compound  space group  system  method  remark  result
Cd2MgSSe2  P3m1  -  PET-OMat-S (machine-learned potential)  -  compression modulus 63 GPa
LiMg2RuH7  P63/mmc  Ru on Mg's site, in equilibrium with the phases into which the crystal would decompose  r²SCAN with HSE06 band edges  further charges may be stable  defect formation energy at the valence band maximum (q = +4) -1.46 eV; defect formation energy at the valence band maximum (q = +3) -0.78 eV; defect formation energy at the valence band maximum (q = +2) 0.53 eV; defect formation energy at the valence band maximum (q = +1) 2.35 eV; defect formation energy at the valence band maximum (q = 0) 4.32 eV; defect formation energy at the valence band maximum (q = -1) 7.54 eV
ZnNa6O4  P6_3mc  -  r²SCAN shifted to the HSE06 gap  -  refractive index for 589 nm light polarised normal to the c axis 1.75; c-axis refractive index at 589 nm 1.73
Mn4Sr3Ge4  I-43m  -  r2SCAN  -  compression modulus 52 GPa
CoW  P6_3/mmc  -  r2SCAN  the magnetic order is undecided  total magnetic moment per atom 0.00 Bohr magnetons per atom
Hg2MgSSe2  P3m1  -  WC  -  DOS within ~0.2 eV of EF 0.347 states/eV per atom
Ag2BaO2  I4_1/amd  carbon on the oxygen site (CO)  HSE06  further charges may be stable  triple donor level (+2/+3) above Ev 0.62 eV; triple donor level (+2/+3) below Ec 2.44 eV; double donor level (+1/+2) above Ev 0.80 eV; double donor level (+1/+2) below Ec 2.25 eV; donor level (0/+1) above Ev 1.38 eV; donor level (0/+1) below Ec 1.68 eV
AlAgGeSe4  I-4  -  r²SCAN+rVV10 and r²SCAN  signs depend on the cell's orientation  piezoelectric coefficient d14 5.3 pC/N; piezoelectric coefficient d15 -1.5 pC/N; piezoelectric coefficient d31 -0.1 pC/N; piezoelectric coefficient d36 4.2 pC/N
LaScO3 (lanthanum scandium oxide)  R-3c  n-type conduction  r²SCAN + spin-orbit coupling  -  absolute Seebeck coefficient S(T = 900 K) at doping level N = 1e+18 cm⁻³ -837 μV/K; absolute Seebeck coefficient S(T = 900 K) at doping level N = 1e+19 cm⁻³ -638 μV/K; absolute Seebeck coefficient S(T = 900 K) at doping level N = 1e+20 cm⁻³ -440 μV/K; absolute Seebeck coefficient S(T = 900 K) at doping level N = 1e+21 cm⁻³ -244 μV/K
In5RhTi  P4/mmm  -  r2SCAN  -  E_form -0.27 eV per atom
AlGaPtSc  Cmc2_1  -  r2SCAN  -  average net Bader charge per Sc atom 1.60 e; average net Bader charge per Pt atom -2.84 e; average net Bader charge per Ga atom -0.31 e; average net Bader charge per Al atom 1.55 e
CaBe2Ge2-type Ir2GdSi2  -  -  r2SCAN  -  crystal density 11.87 g/cm^3; formation energy with respect to competing phases 33 meV atom⁻¹; E_coh per atom 6.64 eV per atom; DOS at EF 0.41 per eV per atom
ZnPt4Gd2Si3  P-4m2  -  r2SCAN  -  mean Bader atomic volume of gadolinium 16.8 Å^3; mean Bader atomic volume of platinum 23.4 Å^3; mean Bader atomic volume of zinc 12.2 Å^3; mean Bader atomic volume of silicon 12.1 Å^3
C11H4O3S2  P21  -  r²SCAN+rVV10  -  compression modulus 15 GPa
Pt3RhB2  Pm  -  r2SCAN  -  elastic modulus c44 32.1 GPa; elastic modulus c55 69.5 GPa; elastic modulus c66 89.8 GPa; elastic modulus c15 -0.7 GPa; elastic modulus c25 -5.5 GPa; elastic modulus c35 2.9 GPa
Ag3US4  P2/c  -  r2SCAN  -  unsigned on-site spin magnetic moment (U, w/ SOC) 1.15 Bohr magnetons
Al12Mg16Y  I-43m  -  r2SCAN  -  E_form -0.07 eV per atom
Mg3SeS2  Immm  sulfur self-interstitial (S_i)  r²SCAN with HSE06 band edges  -  number of singly occupied orbitals in the +1 charge state 1; number of singly occupied orbitals in the 0 charge state 0.00
Al4AuCa  Cmcm  -  r2SCAN  -  spectral width of the hyperbolic regime 0.00 eV; absorptive part ε2 of the interband dielectric function averaged from 800 to 2500 nm 40
In3CuPd2Er3  P-62m  -  isotropic Eliashberg theory in r²SCAN  -  isotropic Eliashberg Tc (r2SCAN, SOC-corrected where applicable) 0.5 K
VGdF6  Fm-3m  -  r²SCAN+U  -  magnetic polarization J 0.41 T
amorphous Si0.61Ti0.3Nb0.09O2.04  -  -  r²SCAN+rVV10  a learned potential made the glass  high-frequency dielectric constant ε∞ 2.92; static dielectric constant ε0 6.91
ordered Rb0.5K1.5N2F  Cm  at 10 gigapascals  PBEsol  -  DOS within ~0.2 eV of EF 0.350 states/eV per atom
SrErIr4  F-43m  -  HISS  doubtful: the cells may be in different spin or electronic states, so their differences needn't come from the stated change  DOS within ~0.2 eV of EF 0.537 states/eV per atom